crystal	symmetry	case	functional	remark	result	experiment
Sr3AtO6	R-3	-	DFT (r2SCAN)	-	Sr 4d contribution to N(EF) in states per eV per Sr atom 0.009; At 6p contribution to N(EF) in states per eV per At atom 0.00; O 2p contribution to N(EF) in states per eV per O atom 0.080	-
HgO2Rb2	I4/mmm, No. 139	T = 300 K	DFT (r2SCAN)	-	lattice thermal conductivity (κl) along [100] 1.7 W/(m·K); κ_lat (b axis) 1.7 W/(m·K); LTC along the c-axis 3.1 W/(m·K)	-
Al3Au2Mg	Pmc2_1, No. 26	-	DFT (r2SCAN)	-	imaginary part of the interband dielectric function at 3 eV 14; imaginary part of the interband dielectric function at 5 eV 3.8	-
PbSi2Ge3	P3m1	-	DFT (PBEsol)	-	formation energy per atom 0.20 eV per atom	-
WB2(0001) [P6_3/mmc]/InGaO3(0001) [P6_3/mmc] interface	-	-	r2SCAN+rVV10	-	minimum distance across the interface d_min 2.02 Å; potential step due to the interface dipole 0.48 eV	-
AuNiO4Rb2	Amm2, No. 38	(0 0 1) face	DFT (r2SCAN)	-	specific surface energy 0.31 J/m²	-
BiInS2	C2/m	electrons	HSE06 + spin-orbit coupling	-	highest power factor normalised by the relaxation time at 300 K 10 ×10¹⁰ W/(m K² s); highest power factor normalised by the relaxation time at 600 K 24 ×10¹⁰ W/(m K² s); highest power factor normalised by the relaxation time at 900 K 32 ×10¹⁰ W/(m K² s)	-
lithium tellurite	P-1, No. 2	-	r2SCAN+D4	-	net spin moment 0.00 μB/atom	-
Y4Pt3Ga	Pmm2	-1% biaxial strain in the (001) plane	HISS+SOC	-	mean atomic volume 22.3 Å3/atom	-
Br8Ca2PuTl	P2/m, No. 10	-	r2SCAN+rVV10 shifted to the HSE06 gap	-	computed blueshift of the absorption onset from the bandgap 1.58 eV; direct absorption onset at α = 10 μm⁻¹ 5.22 eV; linear absorption coefficient (direct transitions, 589 nm) 0.00 per μm; ideal solar cell efficiency η (thickness L = 0.5 μm, direct absorption) 0.8 %	-
Ca2CuI2O2	I4/mmm, No. 139	-	r2SCAN+rVV10	-	E_above_hull 0.0 meV atom⁻¹; cohesion energy 4.44 eV per atom; ρ 4.83 g/cc; DFT+SOC formation energy -1.977 eV per atom	-
La6P5	C2/m	-	r2SCAN+rVV10	-	mean atomic volume 29.6 Å3/atom	-
AlInN4Sc2	P2/m, No. 10	-	PET-OMat-S (machine-learned potential)	-	bulk modulus K 194 GPa	-
Cs3As5O9	P31m	electrons	HSE06 + spin-orbit coupling	-	thermoelectric power (TEP) at 300 K with doping of 1e+18 per cubic centimetre -439 μV/K; thermoelectric power (TEP) at 300 K with doping of 1e+19 per cubic centimetre -246 μV/K; thermoelectric power (TEP) at 300 K with doping of 1e+20 per cubic centimetre -88 μV/K; thermoelectric power (TEP) at 300 K with doping of 1e+21 per cubic centimetre -25 μV/K	-
L12 Pd3Sn	Pm-3m	(110) surface	DFT (r2SCAN)	-	workfunction 4.60 eV	-
ScCr2AlO6	R3	+0.8% uniaxial strain along [0001]	DFT (PBEsol)	-	largest atomic spin magnetic moment 2.803 μB; MAE per atom (> 0 for easy axis) -0.001 meV atom⁻¹; E_MCA/V (easy axis positive) -0.024 MJ/m³; orbital magnetic moment μL of the most magnetic species -0.029 μB; strain energy 0.403 meV atom⁻¹; σ (uniaxial, tension positive) 1.865 GPa	-
SnO(001) covered by RuAl(110)	-	-	r2SCAN+rVV10 with HSE06 band edges	-	n-type Schottky barrier height -0.28 eV	-
Bi4Te5S	Cm	-	HSE06 + spin-orbit coupling	-	intrinsic Seebeck coefficient at 300 K -17 μV/K; intrinsic Seebeck coefficient at 600 K -14 μV/K; intrinsic Seebeck coefficient at 900 K -12 μV/K	-
non-crystalline O66.67Hf16.67Si16.67	-	Si(Hf), average over sites	hybrid DFT (HSE06)	this method failed its lab check; a learned potential made the glass; the carrier often lies away from the defect	(+/0) defect level above the top of the valence band 0.76 eV; (+/0) defect level below the bottom of the conduction band 5.18 eV; (0/-) defect level above the top of the valence band 5.47 eV; (0/-) defect level below the bottom of the conduction band 0.47 eV; (-/2-) defect level above the top of the valence band 4.96 eV; (-/2-) defect level below the bottom of the conduction band 0.97 eV	-
AgHgLiSe4Si	Pc, No. 7	-	PET-MAD-S 1.6 (machine-learned potential)	-	transverse wave speed cT in a polycrystalline solid 1.562 km/s; Debye temperature (elastic) 178.8 K	-
La2Pd3P4	P-4m2	-	DFT (r2SCAN)	-	mean atomic volume 19.0 Å3/atom	-
IrSbTe	P2_1/c, No. 14	-	DFT (r2SCAN)	-	E_above_hull 0.0 meV atom⁻¹; cohesion energy 4.46 eV per atom; ρ 10.52 g/cc; DFT+SOC formation energy -0.462 eV per atom	IrSbTe (pyrite type, P213): density 11.2 g/cm³ (298 K, ordered, X-ray density)
CFO3RbSr	P-6m2, No. 187	-	DFT (r2SCAN)	-	computed min. direct gap 4.77 eV	-
Ge2La3Pd7	I4/mmm, No. 139	-	DFT (r2SCAN)	-	imaginary part of the interband dielectric function at 3 eV 12; imaginary part of the interband dielectric function at 5 eV 7.9	-